Simulation summary

Within r²SCAN, Li2Nb4O11 (C2/c) is found to have a depth of the self-trapped electron's level of 0.88 eV, an electron self-trapping energy of 0.18 eV and a self-trapping energy of an electron on a metal or metalloid of 0.18 eV.